Computed values

r²SCAN+U gives trigonal SrMnSbO6 [No. 149] a formation energy relative to the convex hull of 128 meV atom⁻¹, a D(E_F) of 0.51 per eV per atom, an unrenormalized Sommerfeld coefficient γ_0 of 10.80 mJ/(mol K²), a volumetric mass density of 4.86 g/cc and a ΔE_f with SOC of -1.979 eV per atom.
r²SCAN+rVV10 predicts that Rb2MnTe2 [Ibam] has a heat capacity at constant volume (50 K) of 75.0 J/(mol K), a heat capacity at constant volume (100 K) of 105.5 J/(mol K), a heat capacity at constant volume (200 K) of 119.0 J/(mol K), a heat capacity at constant volume (298 K) of 122.0 J/(mol K), a heat capacity at constant volume (600 K) of 124.0 J/(mol K) and a heat capacity at constant volume (1000 K) of 124.5 J/(mol K).
DFT-r2SCAN predicts that V2InC [R-3m] has a formation energy relative to the convex hull of 38 meV atom⁻¹, a cohesive energy of 5.24 eV per atom, a D(E_F) of 0.55 per eV per atom, an unrenormalized Sommerfeld coefficient γ_0 of 5.20 mJ/(mol K²) and a volumetric mass density of 7.08 g/cc.
r²SCAN+rVV10 predicts that tetragonal BaCuTe2Se4 [No. 121] has a formation energy relative to the convex hull of 50 meV atom⁻¹, a cohesive energy of 3.41 eV per atom, a D(E_F) of 0.41 per eV per atom, an unrenormalized Sommerfeld coefficient γ_0 of 7.76 mJ/(mol K²), a volumetric mass density of 5.88 g/cc and a ΔE_f with SOC of -0.644 eV per atom.